Computed values

r2SCAN predicts that Cu₃ScY₂O₆ (C2/m, no. 12) has a conventional cell volume (Z = 2) of 345.7 Å³ and a volume per atom of 14.41 Å³.
PBE gives AlNiZr (P6̄2m, no. 189) a conventional cell volume (Z = 3) of 144.7 Å³.
optB86b-vdW gives CdZr₂Mg₂ (I4/mmm, no. 139) a conventional cell volume (10 atoms) of 215.8 Å³.
SevenNet-l3i5 (machine-learned potential) gives RuTiBa₂O₆ (Fm3̄m, no. 225) a conventional cell volume of 529.5 Å³, a number of formula units Z of 4 and a volume per atom of 13.24 Å³.
PBEsol predicts that ordered ZnS₀.₅Se₀.₅ (P4̄m2, no. 115) has a conventional cell volume of 82.76 Å³ and a number of atoms in the cell of 4.
r2SCAN predicts that CoVGe (Pnma, no. 62) has a conventional cell volume (Z = 4) of 150.9 Å³.
HSE06 predicts that BaRh2Sn (R-3m) has a conventional cell volume (hexagonal axes, 12 atoms) of 296.4 Å³.
r²SCAN+rVV10 gives tetradecafluoropentacene (C2/m, no. 12) a conventional cell volume (72 atoms) of 849.1 Å³.